Computed values

orthorhombic TiTaHf<sub>2</sub>O<sub>8</sub> [No. 21] by r²SCAN → unit-cell volume 318.6 Å³, number of atoms in the cell 24
Re2PS4I2 [P-1] by vdW-DF-cx → cell volume (Z = 2) 495.4 Å³
orthorhombic TiZrSi<sub>2</sub> [No. 65] by MACE-MPA-0 (machine-learned potential) → cell volume V 131.0 Å³, number of atoms in the cell 8
monoclinic Cu<sub>3</sub>Hg<sub>2</sub> [No. 12] by PBEsol → cell volume V 149.8 Å³, number of atoms in the cell 10, volume per atom 14.98 Å³
trigonal Tm<sub>2</sub>O<sub>2</sub>CN<sub>2</sub> [No. 164] by r2SCAN+rVV10 → volume of the unit cell 91.56 Å³, number of atoms in the cell 7, volume per atom 13.08 Å³
cubic SnInAu [No. 216] by PET-OMat-S (machine-learned potential) → unit cell volume (12 atoms) 306.6 Å³
orthorhombic Cd<sub>4</sub>P<sub>2</sub>I<sub>3</sub> [No. 61] by LAK → unit-cell volume 2244 Å³, number of atoms in the cell 72
orthorhombic Cu<sub>2</sub>AgAu [No. 47] by PET-OMat-S (machine-learned potential) → cell volume 59.40 Å³, number of formula units Z 1, volume per atom 14.85 Å³
ScHfCo2 [P4/mmm] by PET-OMat-S (machine-learned potential) → volume of the unit cell (Z = 1) 62.41 Å³
orthorhombic ReB [No. 63] by r²SCAN → conventional cell volume (Z = 4) 80.86 Å³
ZnAlPSe [P3m1] by r2SCAN+rVV10 → cell volume V 170.7 Å³, number of atoms in the cell 8
tetragonal SnRhSr [No. 129] by MACE-MPA-0 (machine-learned potential) → cell volume (Z = 2) 164.1 Å³
orthorhombic Al<sub>9</sub>WTi<sub>2</sub> [No. 69] by PBEsol → unit-cell volume (Z = 4) 730.1 Å³, volume per atom 15.21 Å³
cubic Cd<sub>3</sub>Ti<sub>3</sub>O [No. 227] by PBEsol → unit cell volume (112 atoms) 1768 Å³, volume per atom 15.79 Å³
trigonal Pd<sub>3</sub>Ge<sub>2</sub> [No. 164] by GAM → cell volume V (5 atoms) 85.00 Å³, volume per atom 17.00 Å³
cubic BiAuPd<sub>6</sub> [No. 225] by r²SCAN → unit-cell volume (Z = 4) 521.3 Å³, volume per atom 16.29 Å³